{"compound": "B7N6As", "space_group": "R3m", "method": "PET-OMat-S (machine-learned potential)", "cell volume V (hexagonal axes) [Å³]": 315.1, "number of formula units Z": 3, "volume per atom [Å³]": 7.503}